{"compound": "ZrMoN", "space_group": "#129", "method": "PBEsol", "heat of formation [eV/atom]": -1.27}
{"compound": "Sc4CoSn", "space_group": "C2/c", "method": "r²SCAN", "heat of formation [eV/atom]": -0.39}
{"compound": "Ga4N3P", "space_group": "#156", "method": "r²SCAN", "heat of formation [eV/atom]": -0.40}
{"compound": "K2SnS6O21", "space_group": "#147", "method": "r²SCAN", "heat of formation [eV/atom]": -1.52}
{"compound": "PtNO2F6", "space_group": "Cmmm", "method": "r2SCAN+D3(BJ)", "heat of formation [eV/atom]": -1.08}
{"compound": "B2 NiAl", "space_group": "Pm-3m", "expt.": "formation enthalpy -28.1 kcal/mol (298 K)", "method": "MACE-MPA-0 (a learned potential that was trained on PBE), at its own relaxed structure and not DFT's", "heat of formation [eV/atom]": -0.66}
{"compound": "Hf2Ni5N", "space_group": "#47", "method": "r²SCAN", "heat of formation [eV/atom]": -0.50}
{"compound": "SrLa7Cu4Sn4O24", "space_group": "#6", "method": "r²SCAN", "heat of formation [eV/atom]": -2.54}